{"compound": "Zn2AlPN4", "space_group": "I-4", "method": "HSEsol", "volume of the unit cell [Å³]": 162.9, "number of atoms in the cell": 16, "volume per atom [Å³]": 10.18}
{"compound": "Cu1 Nb2 S4", "space_group": "P3m1", "method": "r²SCAN+rVV10", "cell volume [Å³]": 124.2, "number of formula units Z": 1, "volume per atom [Å³]": 17.75}
{"compound": "Hf2CoPtGe2", "space_group": "P3m1", "method": "r²SCAN-L", "cell volume V [Å³]": 99.82, "number of formula units Z": 1}
{"compound": "In2 Nb1 O8 V1", "space_group": "P2", "method": "r²SCAN", "volume of the conventional unit cell [Å³]": 139.1, "number of formula units Z": 1}
{"compound": "YF2", "space_group": "Fm-3m", "method": "GGA-PBE", "cell volume (Z = 4) [Å³]": 176.0}
{"compound": "RhAg2", "space_group": "I4/mmm", "method": "vdW-DF2", "unit cell volume [Å³]": 110.0, "number of atoms in the cell": 6}
{"compound": "AgPbSeF", "space_group": "P4/nmm", "method": "PET-OMAD-S (machine-learned potential)", "conventional cell volume (8 atoms) [Å³]": 156.1, "volume per atom [Å³]": 19.51}
{"compound": "KCa3Ni3Ru6P9", "space_group": "Fmmm", "method": "r²SCAN", "unit cell volume [Å³]": 3045, "number of atoms in the cell": 176}
{"compound": "boron", "space_group": "Cmce", "method": "GGA-PBE", "unit-cell volume [Å³]": 51.04, "number of atoms in the cell": 8}
{"compound": "Sc2IrO6", "space_group": "P42/mnm", "method": "r²SCAN", "volume of the unit cell [Å³]": 210.1, "number of formula units Z": 2, "volume per atom [Å³]": 11.67}
{"compound": "Cu2WO4", "space_group": "Fmm2", "method": "r²SCAN", "unit-cell volume (Z = 4) [Å³]": 369.3, "volume per atom [Å³]": 13.19}
{"compound": "Br1 Cl1 Cs1 Na1 O8", "space_group": "R3m", "method": "GGA-PBEsol", "volume of the unit cell (hexagonal axes) [Å³]": 584.3, "number of atoms in the cell": 36}
{"compound": "Al1 Be1 Si2 Th2", "space_group": "P-6m2", "method": "r²SCAN", "cell volume V [Å³]": 123.0, "number of atoms in the cell": 6, "volume per atom [Å³]": 20.50}
{"compound": "CaY4Si3O13", "space_group": "P63", "method": "r²SCAN", "cell volume [Å³]": 513.7, "number of formula units Z": 2}
{"compound": "Pt3 Rh1 Sn2", "space_group": "Pmc21", "method": "r²SCAN", "cell volume (Z = 2) [Å³]": 202.7}
{"compound": "HgTe", "space_group": "P42/mnm", "method": "Stillinger-Weber (force field)", "cell volume (8 atoms) [Å³]": 290.7, "volume per atom [Å³]": 36.34}
{"compound": "In1 N3 Sc2", "space_group": "C2/m", "method": "r²SCAN+D3(BJ)-ATM", "volume of the conventional unit cell [Å³]": 281.3, "number of atoms in the cell": 24}
{"compound": "Gd1 Mo1 O6 Ti1", "space_group": "P21/c", "method": "r²SCAN+U", "unit-cell volume (Z = 4) [Å³]": 426.2, "volume per atom [Å³]": 11.84}
{"compound": "Ag2 Cu1 Sn1 Te4", "space_group": "C2", "method": "GGA-PBEsol", "volume of the conventional unit cell [Å³]": 478.6, "number of formula units Z": 2}
{"compound": "Ba1 Be1 C2 N4", "space_group": "Pnma", "method": "r²SCAN+rVV10", "cell volume (32 atoms) [Å³]": 436.5}
{"compound": "La4 N3", "space_group": "I4/mmm", "method": "SevenNet-0 (machine-learned potential)", "unit-cell volume [Å³]": 297.2, "number of atoms in the cell": 14}
{"compound": "Au1 Li1 Pt4 Zn6", "space_group": "I4/mmm", "method": "GGA-PBEsol", "unit cell volume [Å³]": 338.5, "number of formula units Z": 2, "volume per atom [Å³]": 14.10}
{"compound": "Sb1 Sr1 Th1", "space_group": "I4/mmm", "method": "r²SCAN+rVV10", "unit-cell volume [Å³]": 400.3, "number of formula units Z": 4}
{"compound": "Ge1 Pd2", "space_group": "I4/mmm", "method": "PET-OMat-S (machine-learned potential)", "volume of the unit cell [Å³]": 101.7, "number of atoms in the cell": 6, "volume per atom [Å³]": 16.95}